[r2SCAN meta-GGA] Sr3Hf2NbO9 (space group P4/mmm): volume of the unit cell (Z = 1) = 205.9 Å³
[PET-OMat-S (machine-learned potential)] PdNiSi2 (space group Pmc21): cell volume = 108.3 Å³, number of atoms in the cell = 8
[DFT (PBEsol)] SnGeSSe (space group R3m): unit-cell volume (hexagonal axes) = 273.4 Å³, number of formula units Z = 3, volume per atom = 22.78 Å³
[DFT (PBEsol)] NaCl-type aluminum arsenide: unit cell volume = 144.3 Å³, number of atoms in the cell = 8
[HSE06 hybrid DFT] La3Pd4Cd4 (space group Immm): unit cell volume (Z = 2) = 514.2 Å³
[r²SCAN+U] Mg2MnO3 (space group Cmc21): unit cell volume = 295.7 Å³, number of formula units Z = 4, volume per atom = 12.32 Å³
[DFT (PBE)] guanajuatite (bismuth selenide): unit-cell volume (Z = 4) = 610.8 Å³
[r²SCANh] Cs2SnAs2 (space group Ibam): unit cell volume = 806.4 Å³, number of formula units Z = 4
[DFT (PBEsol)] YBiO3 (space group R-3): unit cell volume (hexagonal axes, Z = 6) = 456.7 Å³
[DFT (PBEsol)] Ru2PtNiAl4 (space group P4mm): unit cell volume (8 atoms) = 104.8 Å³
[PET-OMat-S (machine-learned potential)] MoSi2C3 (space group P3m1): volume of the unit cell = 134.6 Å³, number of atoms in the cell = 12
[r2SCAN meta-GGA] SnSi5 (space group Fmm2): unit cell volume = 1127 Å³, number of formula units Z = 8
[r²SCAN+D3] gamma-CuBr (space group F-43m): cell volume V (8 atoms) = 177.2 Å³, volume per atom = 22.15 Å³
[r2SCAN meta-GGA] Ruddlesden-Popper Sr3Fe2O6 (space group I4/mmm) (remark: not the ground state): unit cell volume = 302.5 Å³, number of formula units Z = 2, volume per atom = 13.75 Å³
[SevenNet-l3i5 (machine-learned potential)] Ag2AlGaSe4 (space group I-42m): volume of the conventional unit cell = 408.4 Å³, number of formula units Z = 2, volume per atom = 25.53 Å³
[PET-OMat-S (machine-learned potential)] BaSr2Li4 (space group Immm): unit cell volume = 534.9 Å³, number of atoms in the cell = 14